Calculated properties

compound & space group & method & result \\
\hline
MgSn₃O₄ & P4mm & rev-vdW-DF2 & cell volume 143.4 Å³; number of formula units Z 1 \\
W₂MoSiGe₅ & C2 & GGA-PBE & unit cell volume (18 atoms) 274.6 Å³ \\
BiCd₂O₂(AsO₄) & Cmc2₁ & GGA-PBEsol & volume of the unit cell 556.8 Å³; number of atoms in the cell 40; volume per atom 13.92 Å³ \\
SnGe & P63mc & GFN1-xTB (tight binding) & unit-cell volume 113.1 Å³; number of formula units Z 2 \\
indium selenide chloride (InSeCl) & R3m & HSE06+D3 & unit cell volume (hexagonal axes, Z = 3) 230.5 Å³ \\
Na3AlF6 & P21/c & PET-OMATPES (a learned potential that was trained on r²SCAN), at its own relaxed structure and not DFT's & unit cell volume (Z = 2) 227.8 Å³; volume per atom 11.39 Å³ \\
α-PbO2-type magnesium hydride & - & r²SCAN+D4 & unit cell volume (12 atoms) 116.2 Å³ \\
platinum (Pt) & I4/mmm & r2SCAN meta-GGA & cell volume V 30.96 Å³; number of atoms in the cell 2 \\
Au₆InSb & P6̄m2 & GGA-PBEsol & cell volume V 147.4 Å³; number of formula units Z 1 \\
rock-salt lanthanum arsenide & Fm3̄m & GGA-PBE & cell volume V (8 atoms) 238.9 Å³ \\
BST50 (BaSrTi₂O₆) & P4/mmm & r2SCAN meta-GGA & conventional cell volume 123.4 Å³; number of atoms in the cell 10; volume per atom 12.34 Å³ \\
ZnPb₃S₃Se & R3m & PET-MAD-S 1.6 (machine-learned potential) & volume of the conventional unit cell (hexagonal axes) 596.1 Å³; number of formula units Z 3; volume per atom 24.84 Å³ \\